Simulation summary

[HSE06 hybrid DFT] tetragonal potassium niobate: calculated E_g = 2.95 eV
[r2SCAN meta-GGA] Ni2RhCu (Cm): N(E_F) = 0.75 per eV per atom
[r2SCAN meta-GGA] TaLaSr2N4 (Pmn21, orthorhombic): wavenumber of the most intense Raman band = 388 cm-1, percent of the area under the Raman spectrum due to the strongest band = 17, scattering efficiency of the strongest Raman line = 250 ×10⁻⁹ per cm per sr, Raman scattering efficiency integrated over the whole spectrum = 1500 ×10⁻⁹ per cm per sr, average electronic dielectric constant = 5.32
[r2SCAN meta-GGA] Ir2NiMn (I-4m2, tetragonal): N(E_F) with SOC = 0.97 per eV per atom, atomisation energy per atom including spin-orbit effects = 5.34 eV/atom